Formula & Symmetry & Functional & Plasma frequency [eV] & Rms Fermi velocity [×10⁵ m/s] & Resistivity times mean free path [×10⁻¹⁶ Ω m²] & Lowest plasma frequency [eV] & Highest plasma frequency [eV] & Resistivity times mean free path along best axis [×10⁻¹⁶ Ω m²] \\
\hline
orthorhombic MnCoB2 & Pmn2_1 & r²SCAN & 1.70 & 1.90 & 34.5 & 1.04 & 2.21 & 22.0 \\
orthorhombic ordered W0.5Mo0.5Ni2 & Pmmm & r²SCAN & 5.16 & 4.37 & 9.02 & 3.67 & 6.72 & 5.89 \\
La2MgNi3Ga4 & P-4m2 & r²SCAN & 3.86 & 3.99 & 13.8 & 2.22 & 4.46 & 10.4 \\
Ni4RuGa5 & P4/mmm & r²SCAN & 5.41 & 5.65 & 10.2 & 3.89 & 6.02 & 8.28 \\
orthorhombic Ti6AlBi & Amm2 & r²SCAN & 1.74 & 1.67 & 29.1 & 1.56 & 1.83 & 26.5 \\
orthorhombic VAu2 & Immm & r²SCAN & 2.41 & 2.73 & 28.8 & 2.08 & 2.60 & 23.2 \\
BaNbV2O8 & C2/m & r2SCAN+U & 1.11 & 2.30 & 96.4 & 0.20 & 1.54 & 51.5 \\
orthorhombic Pd4SnB & Cmc2_1 & r²SCAN & 4.07 & 5.13 & 16.4 & 3.48 & 4.84 & 12.5 \\